DFT results

1. monoclinic GaAl3As4 [Cc]: DFT-PBEsol unit-cell volume 731.9 Å³, number of formula units Z 4
2. orthorhombic Zn3Cd2In2S8 [F222]: HSEsol unit cell volume 1354 Å³, number of atoms in the cell 60
3. orthorhombic FeRu5 [Amm2]: DFT-r2SCAN unit cell volume 159.1 Å³, number of atoms in the cell 12
4. B20 RuGe [P2_13]: DFT-PBE cell volume (8 atoms) 117.2 Å³
5. triclinic InGaAl2N4 [P1]: PET-OMat-S (machine-learned potential) volume of the conventional unit cell 193.8 Å³, number of atoms in the cell 16
6. orthorhombic Zr2S [Cmcm]: HSEsol volume of the unit cell 236.5 Å³, number of formula units Z 4
7. rhombohedral Rb3K3SrI8 [R-3m]: r2SCAN+rVV10 cell volume V (hexagonal axes, 45 atoms) 2170 Å³
8. tetragonal Pb2AlTaO6 [P4/mmm]: DFT-PBE unit cell volume (10 atoms) 125.7 Å³
9. orthorhombic Al2Ga2As3Sb [Pmm2]: DFT-r2SCAN cell volume V 194.6 Å³, number of atoms in the cell 8
10. rock-salt thorium monocarbide [Fm-3m]: vdW-DF3-opt2 unit-cell volume (8 atoms) 151.1 Å³
11. orthorhombic La2Fe2CoPtB4 [C222]: DFT-r2SCAN unit cell volume 282.0 Å³, number of formula units Z 2
12. cubic Co2GaGe [Fm-3m]: BEEF-vdW unit cell volume (Z = 4) 196.5 Å³, volume per atom 12.28 Å³
13. tetragonal NiAuAl4 [P4/mmm]: DFT-r2SCAN volume of the unit cell (6 atoms) 99.18 Å³
14. Pt2RhCu3 [P4/mmm]: DFT-HSE06 volume of the unit cell 80.91 Å³, number of formula units Z 1
15. ε-Cu3Sn [Pmmn]: r2SCAN+D3(BJ) cell volume V (8 atoms) 109.6 Å³
16. Mn2IrGe [P4/mmm]: HSE03 unit cell volume 58.38 Å³, number of formula units Z 1
17. tetragonal SrCoSb2S5 [P4/mbm]: DFT-r2SCAN unit cell volume 416.0 Å³, number of atoms in the cell 18
18. Ti2AlN MAX phase: PBEsol, at 300 K with vibrations, on the crystal relaxed again in that volume of the conventional unit cell 104.0 Å³, number of atoms in the cell 8
19. trigonal NbMoSSe3 [P3m1]: rev-vdW-DF2 unit cell volume 247.6 Å³, number of atoms in the cell 12
20. monoclinic niobium ditelluride: DFT-PBEsol volume of the conventional unit cell 456.1 Å³, number of formula units Z 6
21. Cs2NaLuCl6 double perovskite [Fm-3m]: DFT-r2SCAN conventional cell volume (Z = 4) 1212 Å³
22. trigonal Li3LaBi2 [P-3m1]: r2SCAN+rVV10 conventional cell volume 145.4 Å³, number of atoms in the cell 6
23. Ti3GaC [Pm-3m]: rSCAN unit cell volume (5 atoms) 71.20 Å³, volume per atom 14.24 Å³
24. K4Se3S [P3m1]: DFT-PBEsol volume of the unit cell 255.4 Å³, number of formula units Z 1